hexagonal close-packed Mg was studied in PBEsol, where its lowest ω_opt(Γ) (< 0 if imaginary) equals 129.0 cm^-1, its average linear thermal expansion coefficient at 300 K equals 22.65 ppm/°C, its CTE perpendicular to c at 300 K equals 21.77 ppm/°C, its c-axis coefficient of thermal expansion (CTE) at 300 K equals 24.40 ppm/°C, its average Grüneisen parameter at 300 K equals 1.472 and its molar heat capacity at constant pressure and 300 K equals 24.45 J/(mol K). In the lab, Mg (P63/mmc) shows a linear thermal expansion coefficient of 25.2 10⁻⁶/K (hcp, polycrystal, 293 K), a linear thermal expansion coefficient of 25 10⁻⁶/K (hcp, in the basal plane, 293 K), a linear thermal expansion coefficient of 26 10⁻⁶/K (along c, 293 K), a Grüneisen parameter of 1.5 and a heat capacity of 24.62 J/(mol K) (hcp, 293 K).
SrSn [Cmcm] was studied in PET-OMAD-S (machine-learned potential), where its lowest ω_opt(Γ) (< 0 if imaginary) equals 54.29 cm^-1, its average linear thermal expansion coefficient at 300 K equals 18.25 ppm/°C, its average Grüneisen parameter at 300 K equals 1.508, its molar heat capacity at constant pressure and 300 K equals 50.16 J/(mol K) and its entropy S at T = 298.15 K equals 92.80 J/(mol K).
ScAlN2 [R3m] was studied in PBEsol, where its lowest ω_opt(Γ) (< 0 if imaginary) equals 161.7 cm^-1, its average linear thermal expansion coefficient at 300 K equals 3.665 ppm/°C, its CTE perpendicular to c at 300 K equals 4.432 ppm/°C, its c-axis coefficient of thermal expansion (CTE) at 300 K equals 2.130 ppm/°C, its average Grüneisen parameter at 300 K equals 0.784 and its molar heat capacity at constant pressure and 300 K equals 69.36 J/(mol K).
ordered Mg0.5Cd0.5Se [R-3m] was studied in PBEsol, where its lowest ω_opt(Γ) (< 0 if imaginary) equals 69.16 cm^-1, its average linear thermal expansion coefficient at 300 K equals 17.99 ppm/°C, its CTE perpendicular to c at 300 K equals 18.50 ppm/°C, its c-axis coefficient of thermal expansion (CTE) at 300 K equals 16.96 ppm/°C, its average Grüneisen parameter at 300 K equals 1.973 and its molar heat capacity at constant pressure and 300 K equals 49.58 J/(mol K).
AlBNP [P3m1] was studied in PET-OMAD-S (machine-learned potential), where its lowest ω_opt(Γ) (< 0 if imaginary) equals 169.0 cm^-1, its average linear thermal expansion coefficient at 300 K equals 3.386 ppm/°C, its CTE perpendicular to c at 300 K equals 3.979 ppm/°C, its c-axis coefficient of thermal expansion (CTE) at 300 K equals 2.201 ppm/°C, its average Grüneisen parameter at 300 K equals 0.734 and its molar heat capacity at constant pressure and 300 K equals 63.28 J/(mol K).
Within PET-OMAD-S (machine-learned potential), antifluorite Li2Te [Fm-3m] is found to have a lowest ω_opt(Γ) (< 0 if imaginary) of 252.5 cm^-1, an average linear thermal expansion coefficient at 300 K of 19.25 ppm/°C, an average Grüneisen parameter at 300 K of 0.888, a molar heat capacity at constant pressure and 300 K of 68.76 J/(mol K) and an entropy S at T = 298.15 K of 93.45 J/(mol K).
ordered Ga0.5Al0.5N [I-42d] was studied in PBEsol, where its lowest ω_opt(Γ) (< 0 if imaginary) equals 213.3 cm^-1, its average linear thermal expansion coefficient at 300 K equals 3.323 ppm/°C, its average Grüneisen parameter at 300 K equals 0.774, its molar heat capacity at constant pressure and 300 K equals 33.12 J/(mol K) and its entropy S at T = 298.15 K equals 26.96 J/(mol K).
Within PBEsol, Heusler MgNi2In [Fm-3m] is found to have a lowest ω_opt(Γ) (< 0 if imaginary) of 139.2 cm^-1, an average linear thermal expansion coefficient at 300 K of 14.59 ppm/°C, an average Grüneisen parameter at 300 K of 1.922, a molar heat capacity at constant pressure and 300 K of 97.28 J/(mol K) and an entropy S at T = 298.15 K of 132.08 J/(mol K).
Within PET-OMAD-S (machine-learned potential), AlBP2 [P-4m2] is found to have a lowest ω_opt(Γ) (< 0 if imaginary) of 168.3 cm^-1, an average linear thermal expansion coefficient at 300 K of 4.055 ppm/°C, a CTE perpendicular to c at 300 K of 8.205 ppm/°C, a c-axis coefficient of thermal expansion (CTE) at 300 K of -4.244 ppm/°C, an average Grüneisen parameter at 300 K of 0.680 and a molar heat capacity at constant pressure and 300 K of 74.80 J/(mol K).
Within PET-OMAD-S (machine-learned potential), PbSnS2 [R-3m] is found to have a lowest ω_opt(Γ) (< 0 if imaginary) of 42.58 cm^-1, an average linear thermal expansion coefficient at 300 K of 28.71 ppm/°C, a CTE perpendicular to c at 300 K of 31.29 ppm/°C, a c-axis coefficient of thermal expansion (CTE) at 300 K of 23.57 ppm/°C, an average Grüneisen parameter at 300 K of 2.870 and a molar heat capacity at constant pressure and 300 K of 104.08 J/(mol K).
defect chalcopyrite Ga2CdTe4 was studied in PET-OMAD-S (machine-learned potential), where its lowest ω_opt(Γ) (< 0 if imaginary) equals 50.35 cm^-1, its average linear thermal expansion coefficient at 300 K equals 9.856 ppm/°C, its average Grüneisen parameter at 300 K equals 0.662, its molar heat capacity at constant pressure and 300 K equals 169.89 J/(mol K) and its entropy S at T = 298.15 K equals 308.49 J/(mol K).
Within PET-OMAD-S (machine-learned potential), Pd2CaSi2 [I4/mmm] is found to have a lowest ω_opt(Γ) (< 0 if imaginary) of 119.4 cm^-1, an average linear thermal expansion coefficient at 300 K of 14.59 ppm/°C, an average Grüneisen parameter at 300 K of 2.099, a molar heat capacity at constant pressure and 300 K of 117.30 J/(mol K) and an entropy S at T = 298.15 K of 151.45 J/(mol K).
Within PBEsol, KMgH3 [Pm-3m] is found to have a lowest ω_opt(Γ) (< 0 if imaginary) of 189.2 cm^-1, an average linear thermal expansion coefficient at 300 K of 18.77 ppm/°C, an average Grüneisen parameter at 300 K of 1.094, a molar heat capacity at constant pressure and 300 K of 73.70 J/(mol K) and an entropy S at T = 298.15 K of 72.25 J/(mol K).
cubic perovskite CsCaF3 [Pm-3m] was studied in PBE, where its lowest ω_opt(Γ) (< 0 if imaginary) equals 81.19 cm^-1, its average linear thermal expansion coefficient at 300 K equals 19.07 ppm/°C, its average Grüneisen parameter at 300 K equals 1.337, its molar heat capacity at constant pressure and 300 K equals 118.15 J/(mol K) and its entropy S at T = 298.15 K equals 173.15 J/(mol K).
L12 ScGa3 [Pm-3m] was studied in PBEsol, where its lowest ω_opt(Γ) (< 0 if imaginary) equals 135.4 cm^-1, its average linear thermal expansion coefficient at 300 K equals 17.55 ppm/°C, its average Grüneisen parameter at 300 K equals 1.854, its molar heat capacity at constant pressure and 300 K equals 98.72 J/(mol K) and its entropy S at T = 298.15 K equals 139.72 J/(mol K).
Within PET-OMAD-S (machine-learned potential), ordered Ga0.5In0.5N [P-4m2] is found to have a lowest ω_opt(Γ) (< 0 if imaginary) of 140.2 cm^-1, an average linear thermal expansion coefficient at 300 K of 4.437 ppm/°C, an average Grüneisen parameter at 300 K of 0.860, a molar heat capacity at constant pressure and 300 K of 37.94 J/(mol K) and an entropy S at T = 298.15 K of 40.24 J/(mol K).